Computed values

We ran DFT-r2SCAN on Ba3Al2Ge4 (barium aluminum germanide) (C2/m) and found that its reflectivity for light of wavelength 450 nm is 49 %, its reflectivity for light of wavelength 550 nm is 48 %, its reflectivity for light of wavelength 633 nm is 47 % and its reflectivity for light of wavelength 650 nm is 47 %.
When TlSn2Cl6 (thallium tin chloride) (C2/m) is calculated with r2SCAN+rVV10, the reflectivity for light of wavelength 450 nm is 10 %, the reflectivity for light of wavelength 550 nm is 31 %, the reflectivity for light of wavelength 633 nm is 36 % and the reflectivity for light of wavelength 650 nm is 36 %.
When PuRhHg (Cmcm) is calculated with DFT-r2SCAN, the reflectivity for light of wavelength 450 nm is 49 %, the reflectivity for light of wavelength 550 nm is 56 %, the reflectivity for light of wavelength 633 nm is 56 % and the reflectivity for light of wavelength 650 nm is 56 %.
We ran r2SCAN+rVV10 on NiPdTe6 (nickel palladium telluride) (R-3) and found that its reflectivity for light of wavelength 450 nm is 70 %, its reflectivity for light of wavelength 550 nm is 73 %, its reflectivity for light of wavelength 633 nm is 71 % and its reflectivity for light of wavelength 650 nm is 71 %.
We ran DFT-r2SCAN on the Sc-Pd-In compound ScPd12In3 (P4/mmm) and found that its reflectivity for light of wavelength 450 nm is 57 %, its reflectivity for light of wavelength 550 nm is 67 %, its reflectivity for light of wavelength 633 nm is 61 % and its reflectivity for light of wavelength 650 nm is 60 %.
When Y2Rh5Zn2In (P4/mbm) is calculated with DFT-r2SCAN, the reflectivity for light of wavelength 450 nm is 46 %, the reflectivity for light of wavelength 550 nm is 53 %, the reflectivity for light of wavelength 633 nm is 59 % and the reflectivity for light of wavelength 650 nm is 60 %.
We ran DFT-r2SCAN on Ti2Mo4Si5 (Ibam) and found that its reflectivity for light of wavelength 450 nm is 49 %, its reflectivity for light of wavelength 550 nm is 50 %, its reflectivity for light of wavelength 633 nm is 53 % and its reflectivity for light of wavelength 650 nm is 54 %.
When the Ba-In-Al compound BaIn3Al (I4mm) is calculated with DFT-r2SCAN, the reflectivity for light of wavelength 450 nm is 66 %, the reflectivity for light of wavelength 550 nm is 61 %, the reflectivity for light of wavelength 633 nm is 59 % and the reflectivity for light of wavelength 650 nm is 58 %.
We ran DFT-r2SCAN on Fe5B6 (iron boride) (Cmmm) and found that its reflectivity for light of wavelength 450 nm is 46 %, its reflectivity for light of wavelength 550 nm is 48 %, its reflectivity for light of wavelength 633 nm is 48 % and its reflectivity for light of wavelength 650 nm is 49 %.
We ran DFT-r2SCAN on the Ba-Mg-Au-Ga compound BaMgAuGa2 (Imm2) and found that its reflectivity for light of wavelength 450 nm is 57 %, its reflectivity for light of wavelength 550 nm is 62 %, its reflectivity for light of wavelength 633 nm is 57 % and its reflectivity for light of wavelength 650 nm is 54 %.
We ran DFT-r2SCAN on the Mg-Hf-Ni-Ir compound MgHfNiIr (F-43m) and found that its reflectivity for light of wavelength 450 nm is 36 %, its reflectivity for light of wavelength 550 nm is 34 %, its reflectivity for light of wavelength 633 nm is 45 % and its reflectivity for light of wavelength 650 nm is 48 %.
When PdTe2 (palladium telluride) (P-3m1) is calculated with r2SCAN+rVV10, the reflectivity for light of wavelength 450 nm is 74 %, the reflectivity for light of wavelength 550 nm is 79 %, the reflectivity for light of wavelength 633 nm is 78 % and the reflectivity for light of wavelength 650 nm is 78 %.
When TaWMo (I4mm) is calculated with DFT-r2SCAN, the reflectivity for light of wavelength 450 nm is 54 %, the reflectivity for light of wavelength 550 nm is 53 %, the reflectivity for light of wavelength 633 nm is 57 % and the reflectivity for light of wavelength 650 nm is 57 %.
We ran r2SCAN+rVV10 on Sn3Sb (tin antimonide) (P4/mmm) and found that its reflectivity for light of wavelength 450 nm is 88 %, its reflectivity for light of wavelength 550 nm is 89 %, its reflectivity for light of wavelength 633 nm is 89 % and its reflectivity for light of wavelength 650 nm is 89 %.
When the Sr-Pd-Al compound Sr3Pd2Al4 (C2/m) is calculated with DFT-r2SCAN, the reflectivity for light of wavelength 450 nm is 54 %, the reflectivity for light of wavelength 550 nm is 61 %, the reflectivity for light of wavelength 633 nm is 63 % and the reflectivity for light of wavelength 650 nm is 63 %.
We ran DFT-r2SCAN on the Sr-Ga-Al compound Sr3Ga4Al2 (P-6m2) and found that its reflectivity for light of wavelength 450 nm is 40 %, its reflectivity for light of wavelength 550 nm is 37 %, its reflectivity for light of wavelength 633 nm is 51 % and its reflectivity for light of wavelength 650 nm is 51 %.
When the Cr-Pd-Pt compound CrPd3Pt4 (I4/mmm) is calculated with DFT-r2SCAN, the reflectivity for light of wavelength 450 nm is 67 %, the reflectivity for light of wavelength 550 nm is 72 %, the reflectivity for light of wavelength 633 nm is 74 % and the reflectivity for light of wavelength 650 nm is 73 %.
We ran DFT-r2SCAN on AuHfN (gold hafnium nitride) (Pmmn) and found that its reflectivity for light of wavelength 450 nm is 34 %, its reflectivity for light of wavelength 550 nm is 39 %, its reflectivity for light of wavelength 633 nm is 51 % and its reflectivity for light of wavelength 650 nm is 53 %.
When the Mg-Zr-Rh compound Mg3ZrRh4 (P4/mmm) is calculated with DFT-r2SCAN, the reflectivity for light of wavelength 450 nm is 52 %, the reflectivity for light of wavelength 550 nm is 56 %, the reflectivity for light of wavelength 633 nm is 57 % and the reflectivity for light of wavelength 650 nm is 57 %.
We ran DFT-r2SCAN on the Lu-Rh-Ir compound Lu2RhIr (Fm-3m) and found that its reflectivity for light of wavelength 450 nm is 25 %, its reflectivity for light of wavelength 550 nm is 58 %, its reflectivity for light of wavelength 633 nm is 68 % and its reflectivity for light of wavelength 650 nm is 68 %.
When the Sr-Pd-Ga-Al compound SrPdGaAl (R3m) is calculated with DFT-r2SCAN, the reflectivity for light of wavelength 450 nm is 32 %, the reflectivity for light of wavelength 550 nm is 48 %, the reflectivity for light of wavelength 633 nm is 56 % and the reflectivity for light of wavelength 650 nm is 57 %.
We ran r2SCAN+rVV10 on the Zr-Bi compound ZrBi (P4/nmm) and found that its reflectivity for light of wavelength 450 nm is 50 %, its reflectivity for light of wavelength 550 nm is 53 %, its reflectivity for light of wavelength 633 nm is 52 % and its reflectivity for light of wavelength 650 nm is 52 %.
We ran DFT-r2SCAN on the Ba-Cu-Al compound Ba2CuAl (Amm2) and found that its reflectivity for light of wavelength 450 nm is 45 %, its reflectivity for light of wavelength 550 nm is 52 %, its reflectivity for light of wavelength 633 nm is 53 % and its reflectivity for light of wavelength 650 nm is 52 %.
When MgNi2 (P63/mmc) is calculated with DFT-r2SCAN, the reflectivity for light of wavelength 450 nm is 59 %, the reflectivity for light of wavelength 550 nm is 63 %, the reflectivity for light of wavelength 633 nm is 65 % and the reflectivity for light of wavelength 650 nm is 64 %.
When Ca2AlSi (calcium aluminum silicide) (Amm2) is calculated with DFT-r2SCAN, the reflectivity for light of wavelength 450 nm is 43 %, the reflectivity for light of wavelength 550 nm is 46 %, the reflectivity for light of wavelength 633 nm is 51 % and the reflectivity for light of wavelength 650 nm is 52 %.
We ran DFT-r2SCAN on the Hf-Ga-Al compound Hf2Ga2Al3 (C2/m) and found that its reflectivity for light of wavelength 450 nm is 52 %, its reflectivity for light of wavelength 550 nm is 50 %, its reflectivity for light of wavelength 633 nm is 51 % and its reflectivity for light of wavelength 650 nm is 51 %.
When the Cu-Al compound CuAl (P2_1/m) is calculated with DFT-r2SCAN, the reflectivity for light of wavelength 450 nm is 69 %, the reflectivity for light of wavelength 550 nm is 64 %, the reflectivity for light of wavelength 633 nm is 62 % and the reflectivity for light of wavelength 650 nm is 62 %.
We ran DFT-r2SCAN on the La-Ni-Pd compound La5Ni2Pd5 (C2/m) and found that its reflectivity for light of wavelength 450 nm is 47 %, its reflectivity for light of wavelength 550 nm is 50 %, its reflectivity for light of wavelength 633 nm is 54 % and its reflectivity for light of wavelength 650 nm is 54 %.
We ran DFT-r2SCAN on the Sc-Rh-Ga compound ScRhGa (Pnma) and found that its reflectivity for light of wavelength 450 nm is 51 %, its reflectivity for light of wavelength 550 nm is 51 %, its reflectivity for light of wavelength 633 nm is 51 % and its reflectivity for light of wavelength 650 nm is 52 %.
When Tl4Se2S (Cmcm) is calculated with r2SCAN+rVV10, the reflectivity for light of wavelength 450 nm is 32 %, the reflectivity for light of wavelength 550 nm is 32 %, the reflectivity for light of wavelength 633 nm is 33 % and the reflectivity for light of wavelength 650 nm is 33 %.
When LaGdO2 (lanthanum gadolinium oxide) (R-3m) is calculated with DFT-r2SCAN, the reflectivity for light of wavelength 450 nm is 39 %, the reflectivity for light of wavelength 550 nm is 69 %, the reflectivity for light of wavelength 633 nm is 71 % and the reflectivity for light of wavelength 650 nm is 71 %.
When the Mg-In-Ga compound Mg4In2Ga5 (P2/m) is calculated with DFT-r2SCAN, the reflectivity for light of wavelength 450 nm is 81 %, the reflectivity for light of wavelength 550 nm is 87 %, the reflectivity for light of wavelength 633 nm is 88 % and the reflectivity for light of wavelength 650 nm is 88 %.